Calculated properties

TaNiB (P-62m) | DFT-r2SCAN | magnetic moment: 0.00 μB/formula unit
MnIrCoGe (F-43m) | optB88-vdW | net magnetic moment: 5.00 μB per formula unit
Nb3Mn10Fe2B4 (Immm) | DFT-r2SCAN | net moment per formula unit: 0.00 μB
Ca5Y2O7 (I4/mmm) | DFT-HSE06 | net moment per formula unit: 0.00 μB